cubanite (CuFe2S3) (Pnma) / AM05 (remark: it relaxed far from the starting structure) / conventional cell volume: 356.6 Å³ / number of atoms in the cell: 24
Ca2MgCdN2I2 (Cmm2) / PET-OMat-S (machine-learned potential) / unit-cell volume: 427.2 Å³ / number of atoms in the cell: 16 / volume per atom: 26.70 Å³
NaLiOs2O6 (Pc) / r²SCAN / unit cell volume (20 atoms): 208.6 Å³ / volume per atom: 10.43 Å³
Al3BSb3As (Amm2) / LDA / volume of the unit cell: 384.1 Å³ / number of atoms in the cell: 16
Rh2GeS5 (P-1) / r2SCAN+rVV10 / conventional cell volume (16 atoms): 288.5 Å³
wurtzite GaN (P63mc) / PBE / unit-cell volume (4 atoms): 47.63 Å³ / volume per atom: 11.91 Å³
SnSi3Ge4 (R3m) / BLYP / volume of the conventional unit cell (hexagonal axes): 609.8 Å³ / number of formula units Z: 3
La3ScGe3 (P-62m) / r²SCAN / cell volume (7 atoms): 190.5 Å³
KPt2P2 (I4/mmm) / BEEF-vdW / unit cell volume (Z = 2): 226.5 Å³
Cu3Mn2Ta2O12 (Pn-3) / r2SCAN+U / conventional cell volume (Z = 2): 394.4 Å³
LaNiSi (P63/mmc) / r²SCAN / conventional cell volume (6 atoms): 123.5 Å³
Ca2SnO4 (Pbam) / PBEsol / conventional cell volume: 180.8 Å³ / number of atoms in the cell: 14 / volume per atom: 12.91 Å³
CB4Cl6O (R3m) / PET-OMat-S+D3(BJ) (machine-learned potential) / unit cell volume (hexagonal axes): 789.8 Å³ / number of atoms in the cell: 36 / volume per atom: 21.94 Å³
Cd2Hg2S3Se (Pm) / PBEsol / volume of the unit cell (8 atoms): 207.3 Å³ / volume per atom: 25.91 Å³
ZnSbCoO4 (P4322) / PBE+U / volume of the unit cell: 352.2 Å³ / number of atoms in the cell: 28
CaPdPtGe2 (P4/nmm) / r²SCAN / conventional cell volume (10 atoms): 188.1 Å³ / volume per atom: 18.81 Å³
NaGaH4 (Cmcm) / r²SCAN / conventional cell volume: 311.8 Å³ / number of atoms in the cell: 24 / volume per atom: 12.99 Å³
ScTh2TaO8 (P2) / r²SCAN / unit-cell volume (12 atoms): 160.1 Å³
MgCdTe2 (P-4m2) / HSE06 / unit-cell volume: 137.9 Å³ / number of atoms in the cell: 4
AlPO4 (P21) / r²SCAN / unit cell volume: 164.2 Å³ / number of formula units Z: 2 / volume per atom: 13.68 Å³
GaCr2WO8 (Imm2) / r2SCAN+U / cell volume: 244.6 Å³ / number of atoms in the cell: 24
YBeC4 (I41/amd) / r²SCAN / cell volume V (24 atoms): 267.8 Å³ / volume per atom: 11.16 Å³
Mg2ScSn (P4/mmm) / HISS / unit-cell volume: 86.49 Å³ / number of atoms in the cell: 4
TlSe-type InGaSe2 (I4/mcm) / r²SCAN / cell volume: 417.4 Å³ / number of formula units Z: 4